DFT results

Ba2Mo2NO5 (P4/mmm) by PBEsol+DMFT → Sommerfeld coefficient 9.61 mJ/(mol K²)
PtAg2Au5 (Pbam) by r2SCAN → E_hull 5 meV/atom, cohesive energy 3.62 eV per atom, density of states at the Fermi level 0.28 per eV per atom, bare Sommerfeld coefficient 5.20 mJ/(mol K²), density ρ 16.96 g/cm^3, formation enthalpy with spin-orbit coupling -0.047 eV per atom
GdSiI (P-3m1) by r²SCAN+rVV10 → E_hull 0.0 meV/atom, cohesive energy 4.68 eV per atom, density of states at the Fermi level 0.26 per eV per atom, bare Sommerfeld coefficient 1.83 mJ/(mol K²), density ρ 6.22 g/cm^3, formation enthalpy with spin-orbit coupling -1.156 eV per atom
USb2O6 (C2/m) by r²SCAN+rVV10 → phonon contribution to the entropy (T = 50 K) 21.6 J/(mol K), phonon contribution to the entropy (T = 100 K) 64.8 J/(mol K), phonon contribution to the entropy (T = 200 K) 146.7 J/(mol K), phonon contribution to the entropy (T = 298 K) 212.4 J/(mol K), phonon contribution to the entropy (T = 600 K) 349.2 J/(mol K), phonon contribution to the entropy (T = 1000 K) 458.1 J/(mol K)
Ba3UTe7 (Imm2) by r²SCAN+rVV10 → E_hull 39 meV/atom, cohesive energy 4.17 eV per atom, density of states at the Fermi level 0.04 per eV per atom, bare Sommerfeld coefficient 1.1 mJ/(mol K²), density ρ 6.19 g/cm^3, formation enthalpy with spin-orbit coupling -1.407 eV per atom
NiAu3Zn (Cmcm) by r2SCAN → E_hull 39 meV/atom, cohesive energy 3.36 eV per atom, density of states at the Fermi level 0.43 per eV per atom, bare Sommerfeld coefficient 5.00 mJ/(mol K²), density ρ 15.57 g/cm^3, formation enthalpy with spin-orbit coupling -0.092 eV per atom
InSn2Bi (Pmmn) by r²SCAN+rVV10 → E_hull 68 meV/atom, cohesive energy 2.98 eV per atom, density of states at the Fermi level 0.45 per eV per atom, bare Sommerfeld coefficient 4.20 mJ/(mol K²), density ρ 8.28 g/cm^3, formation enthalpy with spin-orbit coupling 0.050 eV per atom
CaCo2Si (R-3m) by r2SCAN → E_hull 45 meV/atom, cohesive energy 4.37 eV per atom, density of states at the Fermi level 0.30 per eV per atom, bare Sommerfeld coefficient 2.84 mJ/(mol K²), density ρ 4.30 g/cm^3
Ru2SiP (P4/mmm) by PBEsol+DMFT → Sommerfeld coefficient 5.188 mJ/(mol K²)
Ca11ZnSb9 (Iba2) by r²SCAN+rVV10 → E_hull 0.0 meV/atom, cohesive energy 3.59 eV per atom, density of states at the Fermi level 0.21 per eV per atom, bare Sommerfeld coefficient 10.1 mJ/(mol K²), density ρ 4.39 g/cm^3, formation enthalpy with spin-orbit coupling -1.154 eV per atom
NbVNi2 (P4/mmm) by r2SCAN → E_hull 89 meV/atom, cohesive energy 5.24 eV per atom, density of states at the Fermi level 0.93 per eV per atom, bare Sommerfeld coefficient 8.72 mJ/(mol K²), density ρ 8.46 g/cm^3
YbCuAl (P-62m) by r2SCAN → electron–phonon mass-enhancement parameter λ 0.24, Σλ_ν/λ for the three lowest phonon branches (ν = 1–3) 21 %, superconducting Tc 0.00 K, anisotropic Tc 0.00 K, phonon-enhanced Sommerfeld coefficient 8.6 mJ/(K² mol of formula units), density of states at the Fermi level for both spins 0.98 per eV per atom [observed: Sommerfeld coefficient = 260.1 mJ/(mol K²)]
SnCl2·2H2O (P21/c) by r²SCAN+rVV10 → Cv(50 K) 43.2 J/(mol K), Cv(100 K) 80.1 J/(mol K), Cv(200 K) 117.0 J/(mol K), Cv(298 K) 135.9 J/(mol K), Cv(600 K) 166.5 J/(mol K), Cv(1000 K) 186.3 J/(mol K)
Ba3AgGa (C2/m) by r2SCAN → E_hull 43 meV/atom, cohesive energy 2.63 eV per atom, density of states at the Fermi level 0.80 per eV per atom, bare Sommerfeld coefficient 9.45 mJ/(mol K²), density ρ 4.53 g/cm^3
Hf6Ni2S (C2/m) by r2SCAN → E_hull 51 meV/atom, cohesive energy 6.17 eV per atom, density of states at the Fermi level 0.75 per eV per atom, bare Sommerfeld coefficient 15.84 mJ/(mol K²), density ρ 12.04 g/cm^3, formation enthalpy with spin-orbit coupling -0.565 eV per atom
Y3Si (Pnma) by r2SCAN → E_hull 24 meV/atom, cohesive energy 4.76 eV per atom, density of states at the Fermi level 0.41 per eV per atom, bare Sommerfeld coefficient 3.84 mJ/(mol K²), density ρ 4.36 g/cm^3
Fr4CuSb2Cl12 (C2/m) by r²SCAN+rVV10 → E_hull 0.0 meV/atom, density of states at the Fermi level 0.11 per eV per atom, bare Sommerfeld coefficient 4.9 mJ/(mol K²), density ρ 4.67 g/cm^3, formation enthalpy with spin-orbit coupling -1.632 eV per atom
SrB2S4 (Cccm) by r2SCAN → phonon contribution to the entropy (T = 50 K) 12.6 J/(mol K), phonon contribution to the entropy (T = 100 K) 42.7 J/(mol K), phonon contribution to the entropy (T = 200 K) 102.9 J/(mol K), phonon contribution to the entropy (T = 298 K) 151.9 J/(mol K), phonon contribution to the entropy (T = 600 K) 256.9 J/(mol K), phonon contribution to the entropy (T = 1000 K) 341.6 J/(mol K)
Fe0.3Co0.27Cr0.27Nb0.16 metallic glass by r2SCAN (remark: a learned potential made the glass; some cells are partly ordered) → vibrational entropy S_vib at 300 K 3.72 k_B per atom, E_ZPE 34.6 meV/atom
Ca2RuCuO6 (R3) by PBEsol+DMFT → Sommerfeld coefficient 54.93 mJ/(mol K²)
beta-CsBiS2 (P21/c) by r²SCAN+rVV10 → phonon contribution to the entropy (T = 50 K) 41.2 J/(mol K), phonon contribution to the entropy (T = 100 K) 84.8 J/(mol K), phonon contribution to the entropy (T = 200 K) 142.4 J/(mol K), phonon contribution to the entropy (T = 298 K) 179.6 J/(mol K), phonon contribution to the entropy (T = 600 K) 247.6 J/(mol K), phonon contribution to the entropy (T = 1000 K) 298.4 J/(mol K)
CuFe3Cr8S16 (P-4m2) by r2SCAN → E_hull 0.0 meV/atom, cohesive energy 4.26 eV per atom, density of states at the Fermi level 0.29 per eV per atom, bare Sommerfeld coefficient 19.3 mJ/(mol K²), density ρ 3.93 g/cm^3
Hf4MoIr3 (I4/mmm) by r2SCAN → E_hull 3 meV/atom, cohesive energy 7.43 eV per atom, density of states at the Fermi level 0.34 per eV per atom, bare Sommerfeld coefficient 6.48 mJ/(mol K²), density ρ 16.53 g/cm^3, formation enthalpy with spin-orbit coupling -0.877 eV per atom
Pd3Sn2P (Cmc21) by r²SCAN, harmonic → high-to-low edge ratio of the lowest-lying vibrational band gap at the r2SCAN level (1 if no gap opens) 1.17, r2SCAN-calculated energy of zero-point motion 26.8 meV/atom, harmonic vibrational entropy at 298 K from r2SCAN 227.4 J/(mol K)